First-principles data

crystal & symmetry & method & result \\
\hline
PtNb$_{3}$Si$_{4}$ & Pm, #6 & MACE-MPA-0 (machine-learned potential) & unit cell volume (8 atoms) 121.7 Å³ \\
Zn$_{2}$ZrAl & P4/mmm, #123 & r2SCAN+SOC & unit cell volume (4 atoms) 66.16 Å³ \\
CoLaSi & P4/nmm, #129 & r²SCAN & unit cell volume 121.4 Å³; number of atoms in the cell 6 \\
BiMg$_{3}$Sb & C2/m, #12 & GGA-PBE & unit cell volume 549.3 Å³; number of atoms in the cell 20 \\
Be$_{16}$Zn$_{4}$Se$_{19}$ & I$\bar{4}$, #82 & r2SCAN+rVV10 & unit cell volume 1372 Å³; number of formula units Z 2 \\
PbSr$_{4}$S$_{5}$ & I4/mmm, #139 & r²SCAN & unit cell volume (Z = 2) 549.3 Å³; volume per atom 27.46 Å³ \\
Sn2SSe & R-3m & GGA-PBEsol & unit cell volume (hexagonal axes, 12 atoms) 299.7 Å³ \\
Ni$_{2}$ZrSi$_{2}$ & Fmmm, #69 & r²SCAN & unit cell volume (20 atoms) 271.2 Å³ \\